Crystal, Symmetry, Functional, Average volume per atom [Å³/atom]
CuGePS, R3m, r²SCANh, 18.6